Computed values

We ran DFT-r2SCAN on tetragonal MgRh3In2 intermetallic (P4/mmm) and found that its states at the Fermi level per eV per atom of its element (Rh 4d) is 0.33, its states at the Fermi level per eV per atom of its element (In 5s) is 0.014 and its states at the Fermi level per eV per atom of its element (In 5p) is 0.10.

We ran r²SCAN+U on trigonal barium iron iridium oxide BaFeIrO6 (P312) and found that its states at the Fermi level per eV per atom of its element (Ba 5d) is 0.024, its states at the Fermi level per eV per atom of its element (Fe 3d) is 0.071, its states at the Fermi level per eV per atom of its element (Ir 5d) is 0.38 and its states at the Fermi level per eV per atom of its element (O 2p) is 0.12.

When monoclinic CaAsN (P21/m) is calculated with DFT-r2SCAN, the states at the Fermi level per eV per atom of its element (Ca 3d) is 0.004, the states at the Fermi level per eV per atom of its element (As 4s) is 0.004, the states at the Fermi level per eV per atom of its element (As 4p) is 0.037 and the states at the Fermi level per eV per atom of its element (N 2p) is 0.010.

We ran DFT-r2SCAN on monoclinic titanium tantalum indium nitride Ti4Ta2In3N3 (C2/c) and found that its states at the Fermi level per eV per atom of its element (Ti 3d) is 0.89, its states at the Fermi level per eV per atom of its element (Ta 5d) is 0.69, its states at the Fermi level per eV per atom of its element (In 5s) is 0.008, its states at the Fermi level per eV per atom of its element (In 5p) is 0.12 and its states at the Fermi level per eV per atom of its element (N 2p) is 0.064.

We ran DFT-r2SCAN on tetragonal AgAsSe2 (P4mm) and found that its states at the Fermi level per eV per atom of its element (Ag 4d) is 0.018, its states at the Fermi level per eV per atom of its element (As 4s) is 0.012, its states at the Fermi level per eV per atom of its element (As 4p) is 0.024 and its states at the Fermi level per eV per atom of its element (Se 4p) is 0.048.

When monoclinic Fe2PdPt6 intermetallic (C2/m) is calculated with DFT-r2SCAN, the states at the Fermi level per eV per atom of its element (Fe 3d) is 0.67, the states at the Fermi level per eV per atom of its element (Pd 4d) is 0.58 and the states at the Fermi level per eV per atom of its element (Pt 5d) is 0.62.

We ran DFT-r2SCAN on ScZrAu (Pnma) and found that its states at the Fermi level per eV per atom of its element (Sc 3d) is 0.43, its states at the Fermi level per eV per atom of its element (Zr 4d) is 0.54 and its states at the Fermi level per eV per atom of its element (Au 5d) is 0.074.

We ran DFT-r2SCAN on monoclinic calcium nickel silicide CaNi3Si2 (C2/m) and found that its states at the Fermi level per eV per atom of its element (Ca 3d) is 0.43, its states at the Fermi level per eV per atom of its element (Ni 3d) is 0.62 and its states at the Fermi level per eV per atom of its element (Si 3p) is 0.42.